DFT results

When GaMn₄V in C2/m, No. 12 is calculated with r²SCAN + SOC, the local orbital moment on V with [0.03 0 1] as the spin quantisation axis is -0.022 Bohr magnetons and the orbital moment μ_L of V for b-axis magnetisation is -0.022 Bohr magnetons.
We ran r²SCAN+rVV10 on F-43m CuCl(110) on F-43m GaP(110) and found that its interfacial work of separation is 1.17 J/m2, its shortest interatomic distance across the interface is 2.17 Å and its interfacial dipole shift is -0.18 eV.
When AgAuO₄Sr₂ in C2/m, No. 12 (600 K) is calculated with DFT-r2SCAN, the lattice thermal conductivity κ_L is 2.9 W m-1 K-1, the isotopically pure κ_ph is 2.9 W m-1 K-1, the lattice thermal conductivity at a grain size of 100 nm is 2.3 W m-1 K-1, the lattice thermal diffusivity α_L is 1.1 mm²/s, the volumetric heat capacity at constant volume is 2.54 MJ/(m³ K) and the anharmonic phonon linewidth as a percentage of phonon frequency (weighted by heat capacity) is 5.0.
We ran DFT-r2SCAN on Ni₂P₃Sr in P2₁/c, No. 14 and found that its d_NN(Ni–P) is 2.16 Å and its d_NN(Sr–P) is 3.01 Å.
We ran r²SCAN+rVV10 on C₁₃H₁₄O₄ in P1̄, No. 2 and found that its elastic constant C45 is 3.0 GPa, its elastic constant C46 is 1.5 GPa and its elastic constant C56 is -0.3 GPa.
We ran DD-r²SCANH on Ga₂Se₂Te₂Zn in P1, No. 1 and found that its calculated electronic band gap is 2.3 eV.
We ran r²SCAN+U+rVV10 on Mn₂O₆Ti in C2/m, No. 12 and found that its heat of formation is -2.2 eV per atom.
When GaLa₅Sn₂ in I4/mcm, No. 140 is calculated with DFT-r2SCAN, the N(E_F) including spin-orbit coupling is 0.79 per eV per atom.
When BeHg2ZnTe4 in Pmm2 is calculated with MACE-MPA-0 (machine-learned potential), the bulk modulus is 41 GPa.
When N_O in O₉Te₂V₂ in P2₁/c, No. 14 (reduced coordinates (0.19, 0.64, 0.95), position 4e) is calculated with r²SCAN with HSE06 band edges, the zero-phonon line (ZPL) for electron capture at q = 0 is 1.91 eV, the E_rel (e⁻ capture at q = 0) is 0.73 eV, the mean phonon energy ħω for electron capture at q = 0 is 57 meV, the lower limit on the Huang–Rhys factor for electron capture by a center of charge 0 is 12.7, the classical electron capture barrier for charge state 0 is 0.48 eV and the photoluminescence peak energy for radiative recombination of a conduction-band electron with the defect in charge state 0 is 1.19 eV.
We ran DFT-r2SCAN on Ge₃NZr₅ in P6₃/mcm, No. 193 and found that its shear elastic modulus is 99.1 GPa, its elastic modulus is 244 GPa, its Poisson ratio is 0.23, its density ρ is 7.29 g/cm^3, its B is 151 GPa and its universal anisotropy factor A_U is 0.05.
We ran r²SCAN+rVV10 on 1T-Se₂V in P3̄m1, No. 164 and found that its d ln μ/d ln V of the magnetic moment μ is 0.49.